DFT results

With r2SCAN meta-GGA, we obtain for Hf6Mg2CN7 (Fm-3m) a cell volume per atom of 11.4 Å³/atom. Calculations on Na2CrSbTe4 (P2/m) with r2SCAN+rVV10 yield an E_above_hull of 37 meV per atom, an atomisation energy per atom of 2.96 eV per atom, a crystal density of 5.30 g/cm³ and a ΔEf with SOC of -0.597 eV per atom. Calculations on 3C-SiC (F-43m) with r2SCAN meta-GGA yield a dimensionless Fröhlich coupling strength for electrons of 0.304, an electron-polaron binding energy Eb of 37 meV, a polaron-renormalized electron effective mass of 0.31 m_0, an αh of 0.518, a hole polaron binding energy of 63 meV and a polaronic hole mass of 0.85 m_0. With r2SCAN meta-GGA, we obtain for a (0001)-oriented surface of Yb2O2CN2 (P-3m1) (outermost layer O, subsurface Yb) a sphere-integrated magnetic moment of the topmost ytterbium atoms of 0.91 Bohr magnetons. With r2SCAN meta-GGA, we obtain for ZrGeAs (Pnma) an unscreened Drude plasma energy of 3.48 eV, a lowest of the three principal unscreened plasma energies of 2.32 eV, an energy of the lowest plasmon mode of 18.26 eV, a solar absorptance αs (opaque) of 51 %, a fraction of daylight transmitted by a 10-nm-thick film of 23 % and an energy width ΔE of the hyperbolic window of 0.00 eV. With HSE06 hybrid DFT, we obtain for YHBrCl (P-6m2) a theoretical smallest direct band-gap energy Eg,dir of 4.90 eV and a theoretical band gap in the presence of spin-orbit coupling of 4.86 eV. With r2SCAN+U, we obtain for PdNiY2O6 (C2/m) a maximum local spin magnetic moment μ_spin within a sphere of 1.61 Bohr magnetons. Calculations on HfRaS3 (Pm-3m) with r2SCAN+rVV10 shifted to the HSE06 gap yield a direct optical absorption coefficient α at λ = 589 nm of 5.1 per μm and a limiting efficiency of a 0.5-micrometre-thick solar cell based on the direct absorption spectrum of 19.2 %. With r2SCAN meta-GGA, we obtain for Cu2MgSiS4 (I-42m) (under biaxial strain of +2.25% in the (001) plane, other dimensions fixed) a lowest zone-center optical phonon frequency (negative if imaginary) of 82.23 cm^-1, an average high-frequency dielectric constant of 6.006 and a zero-frequency electronic refractive index (directional average) of 2.451. With r2SCAN meta-GGA, we obtain for IrNb3 (Pm-3n) an EFG Vzz (Nb) of 8.55 ×10²¹ V/m², a Nb-site field-gradient asymmetry parameter of 0.00, a magnitude of e²qQ/h at the Nb site of 66.1 MHz, a highest Nb NQR frequency of 11.0 MHz and an EFG Vzz (Ir) of 0.00 ×10²¹ V/m². With r2SCAN meta-GGA, we obtain for Mo2TiSi6 (C222) a spectral width of the hyperbolic region of 0.00 eV, a chroma √(a*² + b*²) of 1, a L* of 76.6, a CIE a* of 1, a CIE b* of 1 and a minimum ħω_p over polarizations of 1.78 eV. With r2SCAN-L, we obtain for Te (P3_121) ([0001] axis strained uniaxially by -1.2%) an energy difference ΔE with respect to the unstrained lattice of 0.470 meV per atom and a σ (uniaxial, tension positive) of -0.378 GPa. With r2SCAN+U, we obtain for GaVF3 (Pm-3m) a shear modulus G of 23.5 GPa, a Young's modulus E of 64.2 GPa, a Poisson's ratio of 0.37, a crystal density of 4.19 g/cm³, an incompressibility K of 80.3 GPa and a universal elastic anisotropy (AU) of 6.1. With r2SCAN meta-GGA, we obtain for BiAu5Ba6 (Immm) a wavelength at the reflectance minimum of 410 nm and a reflectance at the dip of 22 %. Calculations on Zn4Cu4Y3 (Immm) with r2SCAN meta-GGA yield a reflectivity for light of wavelength 450 nm of 60 %, a reflectivity for light of wavelength 550 nm of 58 %, a reflectivity for light of wavelength 633 nm of 67 % and a reflectivity for light of wavelength 650 nm of 69 %. With r2SCAN meta-GGA, we obtain for Al2In3P2As3 (R3m) (under biaxial strain of +1% in the (0001) plane, other dimensions fixed) an energy difference ΔE with respect to the unstrained lattice of 2.544 meV per atom and a mean in-plane stress σ∥ (positive = tensile) of 1.587 GPa. With r2SCAN with HSE06 band edges, we obtain for Sn_Bi in Bi6HfO16P2 (C2) (Wyckoff site 4c, atomic coordinates 0.01, 0, 0.35) a 300 K emission peak width (FWHM) for capture of a CBM electron by the 0 charge state of 0.66 eV. Calculations on Li_Sr in Al4Sc2Sr6O15 (C2) (4c site at fractional coordinates (0.17, 0.53, 0.5), growth optimized for forming this defect) with r2SCAN with HSE06 band edges yield an E_form (EF at midgap) of 0.54 eV. Calculations on Fe2ReYB2 (R-3m) with r2SCAN meta-GGA yield a largest atom-resolved magnetic moment of 2.25 Bohr magnetons, a saturation magnetic polarisation Js of 0.00 T, an absolute DOS spin polarization at EF of 0.00 % and a lowest energy among non-FM spin configurations, referenced to FM of -19.1 meV per magnetic atom. With MS1, we obtain for a sheet of ZrNCl an EA of 4.46 eV. Calculations on AlxGa1−xN (x = 0.8125)/AlxGa1−xN (x = 0.5) (substrate: GaN(0001)) with HSE06 + spin-orbit coupling yield a ΔEc (Al0.5Ga0.5N relative to Al0.8125Ga0.1875N) of -0.415 eV, a theoretical Eg(Al0.8125Ga0.1875N) of 4.669 eV and a theoretical Eg(Al0.5Ga0.5N) of 4.121 eV. Calculations on Lu3Os3Ga8Sb (Pm-3m) with r2SCAN meta-GGA yield a shear modulus G of 69 GPa and a Young's modulus E of 178 GPa. With HSE06 hybrid DFT, we obtain for YGe (P2_1/m) a mean density of states in a window of roughly ±0.4 eV centred on EF of 0.406 states/eV per atom and a maximum phonon frequency at Γ (simulation cell) of 213.2 cm^-1. With r2SCAN meta-GGA, we obtain for Ta4NbCr (P4/mmm) a real part of the dielectric function at 633 nm of 0.59 and an imaginary part of the dielectric constant at a wavelength of 633 nm of 18.